Formula, Symmetry, Case, Functional, Remark, Energy of formation [eV per atom]
Fe1 P1 Se1, Immm, -, r2SCAN, doubtful: it includes the strain energy of another functional's geometry, 0.13
Sc4InGaC2, P-6m2, -, r2SCAN, -, -0.65
Au1 Ca1 Sb1, P6_3mc, -, r2SCAN, -, -0.93
Ga1 Hf4 Ni1 Ru2, R-3m, -, SevenNet-0 (machine-learned potential), -, -0.60
Y5SnSe4, I4/m, -, r2SCAN+rVV10, -, -1.84
Ir3PtGa4, P4/mmm, -, LDA, doubtful: it includes the strain energy of another functional's geometry, -0.44
Mg1 N1 O1 Sc1, P4/mmm, -, r2SCAN, -, -2.50
Hf1 S2 Se2 V1, P-3m1, 2/2 superlattice, r2SCAN+rVV10, doubtful: it includes the strain energy of another functional's geometry, -1.22
Ag7 Al12 Sr2, P-6, -, r2SCAN, -, -0.13
Ga9 Ir3 Sc2, Cmcm, -, r2SCAN, -, -0.66
MgZn7S5Se3, P3m1, -, PBEsol, -, -0.80
Pt2AuAl, P4/mmm, -, MS1, -, -0.66